According to PBEsol, Rb2LuBiS4 [P2/m] (at 4 GPa) has a lowest optical phonon at the zone centre (negative if imaginary) of 54.88 cm⁻¹.

At the r²SCAN+rVV10 level, orthorhombic TlSrPS4 [Pnma, No. 62] shows a nearest neighbours (P–S) of 2.04 Å, a nearest neighbours (Sr–S) of 2.98 Å and a nearest neighbours (Tl–S) of 3.21 Å.